CsHgAs (No. 129) by r2SCAN+rVV10 -> mass density 7.17 g/cc, atomisation energy per atom 1.90 eV/atom, DOS(EF) 0.169 per eV per atom
WMoGe2Si2 (P4mm) by MACE-MPA-0 (machine-learned potential) -> lowest optical-branch frequency at the BZ center (negative for an imaginary mode) 112.1 cm^-1
NiAl (No. 123), same cell size and shape as TiAl by DFT (LDA) -> DOS near EF (about ±0.2 eV) 0.638 states/eV per atom, mean Fermi velocity ⟨vF⟩ 4.699 10⁵ m/s, highest spin magnetic moment among all atomic sites 0.000 μB
ordered Zn₀.₅Cd₀.₅Te (No. 115) by DFT-PBEsol -> mass density 5.793 g/cc, avg. NN distance rNN 2.686 angstrom, Cd–neighbour distance averaged over the 4 closest atoms 2.797 angstrom, Zn–neighbour distance averaged over the 4 closest atoms 2.650 angstrom
Ti2RuC (P63/mmc) by DFT-PBEsol -> DOS near EF (about ±0.2 eV) 0.690 states/eV per atom, Hill-averaged shear modulus GH 77.21 GPa, Young's modulus (Voigt–Reuss–Hill average) 207.5 GPa, c11 380.9 GPa, c12 134.5 GPa, c13 137.9 GPa
pyrite-type PtSb₂ by PET-OMAD-S (machine-learned potential) -> Hill-averaged shear modulus GH 51.29 GPa, Young's modulus (Voigt–Reuss–Hill average) 132.7 GPa, c11 184.3 GPa, c12 68.15 GPa, c44 47.20 GPa, Poisson's ratio (Voigt–Reuss–Hill average) 0.293; vs experiment: C11 260 GPa (pyrite, single crystal, 298 K, ultrasonic pulse-echo), C12 68 GPa (pyrite, single crystal, 298 K, ultrasonic pulse-echo), C44 59 GPa (pyrite, single crystal, 298 K, ultrasonic pulse-echo)
TiNbIn (No. 194) by PBEsol with the coupling to phonons -> Sommerfeld constant γ 5.07 mJ/(mol K²)
Ba(N₃)₂ (No. 70) by DFT-r2SCAN -> atomic volume 17.2 Å3/atom